First-principles data

When Si5Sn (P21/m, no. 11) is calculated with DFT (LDA), the conventional cell volume (12 atoms) is 262.4 Å³.
When CdSiSe2 (P-6m2) is calculated with DFT (LDA), the unit cell volume is 192.2 Å³ and the number of atoms in the cell is 8.
When ZrHf2SSe5 (P3m1) is calculated with r2SCAN+rVV10, the cell volume is 224.0 Å³, the number of atoms in the cell is 9 and the volume per atom is 24.89 Å³.
We ran DFT (r2SCAN) on Al3BC3 (P63cm, no. 185) and found that its unit cell volume is 477.1 Å³ and its number of atoms in the cell is 42.
We ran hybrid DFT (HSE06) on Zr2CuAs4 (P-4m2) and found that its volume of the conventional unit cell (7 atoms) is 129.1 Å³.
We ran DFT-PBEsol on ordered Zr0.8Hf0.2O2 (Immm, no. 71) and found that its conventional cell volume (30 atoms) is 323.9 Å³.
We ran hybrid DFT (HSE06) on AgC2Pd (R-3m, no. 166) and found that its unit-cell volume (hexagonal axes, 12 atoms) is 149.8 Å³.
We ran DFT (r2SCAN) on Ba2CaO9Ti3 (Pmm2, no. 25) and found that its volume of the unit cell is 188.7 Å³ and its number of formula units Z is 1.
When BaNiGa2 (Cmcm) is calculated with DFT (r2SCAN), the cell volume V is 350.7 Å³, the number of formula units Z is 4 and the volume per atom is 21.92 Å³.
When zinc-blende HgSe (F-43m, no. 216) is calculated with MS2, the unit cell volume is 234.4 Å³ and the number of atoms in the cell is 8.
When MgCdSSe (Cm) is calculated with PET-OMAD-S (machine-learned potential), the volume of the conventional unit cell is 405.2 Å³ and the number of atoms in the cell is 16.
We ran r2SCAN+rVV10 on Ca2Se4Sn (Cmmm, no. 65) and found that its conventional cell volume is 394.4 Å³ and its number of formula units Z is 2.
We ran DFT (LDA) on RbF (Cmcm) and found that its unit cell volume is 150.3 Å³ and its number of formula units Z is 4.
When delafossite CuFeO2 is calculated with r2SCAN+U+rVV10, the unit cell volume (hexagonal axes, 12 atoms) is 136.2 Å³.
When LaAuZn (Pnma) is calculated with DFT-PBEsol, the volume of the unit cell is 262.3 Å³ and the number of atoms in the cell is 12.
When Sm5Ni17Si8 (Amm2) is calculated with DFT-PBE, the conventional cell volume is 865.8 Å³ and the number of atoms in the cell is 60.
When Ba2CuRh (P63/mmc, no. 194) is calculated with r2SCAN+rVV10, the conventional cell volume (8 atoms) is 276.5 Å³.
We ran PET-OMat-S (machine-learned potential) on CMoV (P21/m, no. 11) and found that its unit-cell volume is 70.85 Å³ and its number of atoms in the cell is 6.
When Al3Ga5Sb8 (Amm2, no. 38) is calculated with DFT-PBEsol, the cell volume is 920.7 Å³ and the number of formula units Z is 2.
When AlGa3P4 (P-43m, no. 215) is calculated with hybrid DFT (HSE06), the cell volume is 163.4 Å³, the number of formula units Z is 1 and the volume per atom is 20.43 Å³.
We ran r2SCAN+D3(BJ) on ordered Cd0.25Zn0.75S (P-43m, no. 215) and found that its unit-cell volume (8 atoms) is 164.8 Å³.
We ran DFT-PBEsol on Cu2HgGeTe3Se (Cm) and found that its unit cell volume (Z = 2) is 425.6 Å³.
When Al2BGa3N6 (P3m1, no. 156) is calculated with DFT-PBEsol, the unit cell volume is 240.3 Å³ and the number of formula units Z is 2.
We ran r2SCAN+SOC on CW2Zr (P63/mmc, no. 194) and found that its unit cell volume (8 atoms) is 119.7 Å³ and its volume per atom is 14.96 Å³.